compound  space group  case  functional  remark  result
Ca5YbO6  C2/m  -  r2SCAN meta-GGA  -  solar absorptance of an opaque sample 89 %; visible transmittance T_vis at a film thickness of 10 nm 90 %; spectral width of the hyperbolic regime 0.00 eV; absorptive part ε2 of the interband dielectric function averaged from 800 to 2500 nm 2.4
MnNiPdAl  I-4m2  -  r2SCAN meta-GGA  -  electron occupation of the 3p subshell per aluminum atom 2.6; normalized first moment of the occupied Al 3p projected density of states about EF -3.82 eV
Ba2MgZn3Sn4  P-4m2  -  r2SCAN meta-GGA  -  mean Ba Bader volume 28.1 Å^3; mean Mg Bader volume 7.8 Å^3; mean Zn Bader volume 20.2 Å^3; mean Sn Bader volume 34.8 Å^3
Cd3Se2S  Cc, monoclinic  free holes  r²SCAN with spin–orbit coupling  -  peak thermoelectric power factor per relaxation time at room temperature for a thermopower magnitude of 100 μV/K or more 7.5 ×10¹⁰ W/(m K² s)
MnSb2Se4  C2/m, monoclinic  -  r²SCAN+rVV10  -  b-axis hole effective mass 0.47 m_0; effective mass of holes at 18° to the a-axis 1.3 m_0; mh* (18° from c*) 6.4 m_0
Cu0.492Rh0.508  Fm-3m  random alloy  r2SCAN meta-GGA  -  mixing enthalpy 57.1 meV atom⁻¹; Ω (regular solution model) 0.229 eV per shared site; density 10.85 g/cm³; (V − V_Vegard)/V_Vegard 1.8 %
V4TiC5  R-3m, rhombohedral  -  PET-OMat-S (machine-learned potential)  -  V/N 9.2 A^3/atom
EuCu4As2  R-3m, rhombohedral  -  r2SCAN meta-GGA  metallic, and in good metals electrons carry most of the heat  bulk-to-shear modulus ratio 3.91; longitudinal sound velocity vL 3.87 km s⁻¹; transverse elastic wave velocity vt 1.69 km s⁻¹; average speed of sound 1.91 km s⁻¹; Debye temperature 224 K; minimum lattice thermal conductivity κ_min 0.63 W/m·K
Cu2MgGeTe4  I-42m, tetragonal  -  r2SCAN meta-GGA  -  compression modulus 50 GPa
In6TeO12  R-3, rhombohedral  -  r2SCAN meta-GGA  -  V/N 12.3 A^3/atom
P63/mmc Mg(0001) on F-43m SiGe(110)  -  -  r²SCAN+rVV10  this method failed a lab check: work of separation  ideal work of separation 1.75 J/m²
Sc2Se  P-3m1, trigonal  substitutional I impurity at the Se site (I_Se), 1 in 9  HSE06 hybrid DFT  -  ΔE_sub 2.36 eV